compound; space group; system; theory; remark; result
rhombohedral Be3SiV2; R-3m, No. 166; -; r2SCAN; -; "shear modulus 183 GPa; Young's modulus E 414 GPa"
hexagonal BiO19Ta7; P-6c2, No. 188; N on the O site, site 12l at 0.1 0.38 0.06, in the growth that favours it most; r2SCAN with HSE06 band edges; further charges may be stable; "ΔEf(q = +2) with the Fermi energy at the VBM -0.04 eV; ΔEf(q = +1) with the Fermi energy at the VBM 2.16 eV; ΔEf(q = 0) with the Fermi energy at the VBM 3.39 eV; ΔEf(q = -1) with the Fermi energy at the VBM 4.83 eV"
C18H10Cl2P2; P21/c; -; HSE06+D3; -; "calculated direct band gap 3.459 eV; hole effective mass (harmonic mean over directions) 8.055 m_e"
Ac3SiSe2; Immm; -; r2SCAN+rVV10; -; "reflectance trough wavelength 580 nm; reflectivity at the dip wavelength 23 %"
tetragonal BaCaSb; P4/nmm, No. 129; -; r2SCAN+rVV10; -; net magnetic moment μ 0.33 μB per atom
triclinic C4H12Cu3N20; P-1, No. 2; -; r2SCAN+rVV10; -; "hull distance 400 meV atom⁻¹; cohesive energy Ec 4.07 eV per atom; volumetric mass density 2.19 g/cm3"
monoclinic GeLi2SnTe4; Cm, No. 8; -; PBEsol; -; "volumetric mass density 5.122 g/cm3; mean distance to the closest neighbouring atom 2.679 Å; lattice constant a 8.485 Å; length of lattice vector b 10.37 Å; c-axis lattice parameter 6.680 Å; angle β between the conventional lattice vectors a and c 127.9 deg"
monoclinic MoS5SeTi2; Cm, No. 8; on the lattice of W2MoS5Se; rVV10; -; calculated energy gap 0.00 eV
monoclinic C3H9ClSi; P2_1/m, No. 11; +3% biaxial strain in the (100) plane, other dimensions held; HSE06+BSE; -; "electron–hole binding energy of the lowest direct excitonic state 1.644 eV; energy of the lowest optically active exciton 5.497 eV; n_BSE(589 nm) 1.667"
TbRhSn; P-62m; neutral Sn vacancy, Sn-rich; r2SCAN; -; "unrelaxed E_form 2.74 eV; change in net magnetisation with 4f moments omitted 0.0 Bohr magnetons"
LaMgGa; P-62m; (11-20) surface; r2SCAN; -; specific surface energy 1.04 J/m2
rhombohedral AlCo4GeMn2; R-3m, No. 166; -; r2SCAN; -; "elastic stiffness C11 387 GPa; elastic stiffness C12 127 GPa; elastic stiffness C13 97.0 GPa; elastic stiffness C33 420 GPa; elastic stiffness C44 100 GPa; elastic stiffness C14 -40.4 GPa"
tetragonal MgRh4Sn3Sr2; P-4m2, No. 115; -; r2SCAN; -; "ε1 at 633 nm -5.4; ε2 at 633 nm 15"
trigonal Br9CaK3Mn2; P-3m1, No. 164; -; r2SCAN+U+rVV10; -; VB1–VB2 splitting in the spin channel of the VBM 0.00 eV
Heusler LuNi2Sn; Fm-3m; (100) surface, ending in LuSn over 2 Ni; r2SCAN; -; work function φ 3.47 eV
trigonal Al2Fe9Ga; P-3m1, No. 164; -; SevenNet-l3i5 (machine-learned potential); -; bulk modulus B0 189 GPa
monoclinic C7H6CuN5; P2_1, No. 4; -; r2SCAN+rVV10; -; formation energy per atom 0.07 eV per atom
Sr3Ir2H12; P-3m1; -; r2SCAN; -; "shear modulus 18.9 GPa; Young's modulus E 49.5 GPa; Poisson coefficient 0.31; volumetric mass density 5.52 g/cm3; bulk modulus (K) 43.8 GPa; universal elastic anisotropy index 1.5"
tetragonal Ca2P3Rh7Sc; I-4m2, No. 119; -; r2SCAN; -; "avg. Bader charge (Ca) 1.41 e; avg. Bader charge (Sc) 1.64 e; avg. Bader charge (Rh) -0.49 e; avg. Bader charge (P) -0.34 e"
orthorhombic N7P4Rb; Pnma, No. 62; -; r2SCAN; -; "hull distance 0.0 meV atom⁻¹; cohesive energy Ec 4.63 eV per atom; volumetric mass density 3.56 g/cm3"
orthorhombic CoLa2Pt; Amm2, No. 38; -; r2SCAN; -; "La 5d partial density of states at the Fermi level per eV per La atom 0.60; La 4f partial density of states at the Fermi level per eV per La atom 0.059; Co 3d partial density of states at the Fermi level per eV per Co atom 0.40; Pt 5d partial density of states at the Fermi level per eV per Pt atom 0.11"
triclinic BiO6PbYZr; P-1, No. 2; -; r2SCAN+rVV10; -; "volumetric mass density 7.44 g/cm3; energy above the lowest-energy combination of other phases 49 meV atom⁻¹; cohesive energy Ec 5.96 eV per atom"
monoclinic C5H10F2N2; C2/c, No. 15; -; r2SCAN+rVV10; -; "2p orbital population per C atom (occupied states) 2.7; mean energy of the filled carbon 2p states measured from the valence band edge -5.50 eV; 1s orbital population per H atom (occupied states) 0.7; mean energy of the filled hydrogen 1s states measured from the valence band edge -5.16 eV; 2p orbital population per N atom (occupied states) 3.3; mean energy of the filled nitrogen 2p states measured from the valence band edge -4.02 eV"
tetragonal PdRu4Si5; P4/mmm, No. 123; -; PBEsol; -; bulk modulus B0 251 GPa
tetragonal HN3Sr2; I4_1md, No. 109; -; r2SCAN; -; "largest altermagnetic splitting between spin-up and spin-down bands 0.43 eV; average altermagnetic (AM) splitting of opposite-spin bands 0.072 eV; stabilization energy of the best altermagnetic state over the best non-altermagnetic state 45.9 meV per magnetic atom"
In2Te2Se; Cc; In vacancy, site 4a at 0 0.09 0, in the growth that favours it most; r2SCAN+rVV10 with HSE06 band edges; -; formation energy ΔEf with the Fermi level at the center of the bandgap 1.45 eV
cubic FeNb3; Fm-3m, No. 225; -; HSE06; doubtful: a missing or small moment may come from starting with too little spin, or none; lowest q = 0 optical phonon frequency ν_opt (minus sign if imaginary) 201.2 cm-1
anticotunnite dirubidium sulfide; -; -; an independent-particle absorption spectrum (r2SCAN, shifted to HSE06's gap); -; "νd 14.7; absorption onset (α = 1 μm⁻¹) 3.36 eV; zero-frequency birefringence at the independent-particle level 0.018; spread in the absorption edge across light polarizations 0.15 eV; independent-particle refractive index in the long-wavelength limit 1.85; independent-particle electronic dielectric constant 3.44"
tetragonal Fe2MgY2; P4/mbm, No. 127; -; r2SCAN; -; "avg. Bader charge (Y) 1.40 e; avg. Bader charge (Mg) 1.03 e; avg. Bader charge (Fe) -1.91 e"
orthorhombic AuCo2Zn3; Cmmm, No. 65; -; r2SCAN; -; "shear modulus 54.6 GPa; Young's modulus E 145 GPa; Poisson coefficient 0.33; volumetric mass density 10.6 g/cm3; bulk modulus (K) 144 GPa; universal elastic anisotropy index 1.2"
tetragonal Co2FeW; P4/mmm, No. 123; -; r2SCAN + SOC; -; "local orbital moment on Fe for spin quantisation along the c axis 0.070 Bohr magnetons; local orbital moment on Co for spin quantisation along the c axis 0.002 Bohr magnetons"
rhombohedral Ni4Ti3; R-3, No. 148; (10-11) facet, top layer Ni, then Ti; r2SCAN; -; work function φ 3.75 eV